Computed values

- Ca2InAlS5 (Cmc21): r²SCAN (remark: signs depend on the cell's orientation) NLO coefficient d31 -3.72 pm/V, NLO coefficient d33 -3.13 pm/V, NLO coefficient d32 1.24 pm/V
- Mg2InTaN4 (I-42m): r²SCAN (remark: signs depend on the cell's orientation) NLO coefficient d14 -8.57 pm/V